Calculated properties

When C8H16BrCoN4O5 (P21/m) is calculated with HSE, the calculated direct band gap is 3.17 eV and the calculated SOC-corrected band gap is 3.12 eV.
When the (211) TiMo<sub>7</sub> surface (P4/mmm) is calculated with r²SCAN, the surface energy σ is 3.3 J m⁻².
When V2Te2O9 (Fdd2) is calculated with r²SCAN, the energy above the ground-state hull is 0.0 meV per atom, the cohesion energy is 4.86 eV/atom, the density ρ is 4.80 g/cm3 and the formation energy with SOC is -1.815 eV/atom.
When TiPd<sub>3</sub> (P6<sub>3</sub>/mmc) is calculated with r²SCAN, the Ti-3d N(E<sub>F</sub>) per eV per Ti atom is 0.65 and the Pd-4d N(E<sub>F</sub>) per eV per Pd atom is 0.22.
We ran r²SCAN on Y<sub>2</sub>FeSn<sub>4</sub> (Amm2) and found that its D(E<sub>F</sub>) with spin-orbit interaction is 0.43 per eV per atom.
When Ce<sub>2</sub>RuAl (P6<sub>3</sub>cm) is calculated with r²SCAN, the modulus of hydrostatic compression is 52.4 GPa.
When Co7Ge2 (P-3m1) is calculated with r²SCAN, the shear elastic modulus is 79 GPa and the modulus of elasticity is 208 GPa.
When a Nb<sub>W</sub> center in strontium tungstate (P4/nbm) is calculated with r2SCAN with HSE06 band edges, the ZPL position for electron capture by a center of charge 0 is 3.86 eV, the Franck-Condon shift d<sub>FC</sub> for capture of an electron by a center of charge 0 is 1.18 eV, the mean energy of the phonons coupled to electron capture by a center of charge 0 is 59 meV, the lower bound on the HR factor for electron capture at charge 0 is 19.9 and the peak emission energy E<sub>em</sub> for electron capture at charge 0 (if radiative) is 2.68 eV.
When Ti6ON5 (C2/m) is calculated with r2SCAN+DMFT at 600 K, paramagnetic, the DFT+DMFT mass enhancement factor is 1.22, the linear specific-heat coefficient γ (DMFT, per f.u.) is 15.4 mJ/(mol K²), the DMFT local moment μ<sub>loc</sub> (instantaneous) is 1.436 μ_B, the long-time local moment from DMFT is 0.11 μ_B and the DMFT gap in the paramagnetic phase is 0.0 eV.
We ran r²SCAN on ordered YIn<sub>0.5</sub>Al<sub>0.5</sub> (P4/mmm) and found that its 3p orbital population per Al atom (occupied states) is 2.2 and its E<sub>F</sub>-referenced center of mass of the occupied Al 3p partial DOS is -2.25 eV.
When AcAs (P6<sub>3</sub>/mmc) is calculated with G0W0 with spin-orbit coupling, the calculated band gap is 0.6 eV.
We ran r²SCAN on the (011) NaCu<sub>7</sub>Ga<sub>8</sub>O<sub>16</sub> surface (P1) and found that its surface energy σ is 1.0 J m⁻².
When a V<sub>C</sub><sup>0</sup> center in yttrium carbodiimide (C2/m) (4i site at (0.33, 0, 0.91), C-rich conditions) is calculated with r²SCAN, the formation energy before geometry optimization is 8.12 eV and the net magnetic moment change Δμ is 2 μ_B.
When ordered Hf<sub>0.25</sub>Zr<sub>0.75</sub>P (P3m1) is calculated with PET-OMat-S (machine-learned potential), the Θ<sub>D</sub> (elastic) is 439.5 K.
When the MgAu (111) (Pm-3m)/BN (0001) (P6<sub>3</sub>/mmc) interface is calculated with r2SCAN+rVV10 with HSE06 band edges (remark: this method failed a lab check: a barrier's change between two metals on one substrate), the electron barrier height is 2.62 eV and the hole barrier height is 2.90 eV.
We ran r²SCAN on Rb<sub>3</sub>SrZn<sub>2</sub>F<sub>9</sub> (P-3m1) and found that its energy above the ground-state hull is 32 meV per atom, its cohesion energy is 4.08 eV/atom and its density ρ is 4.50 g/cm3.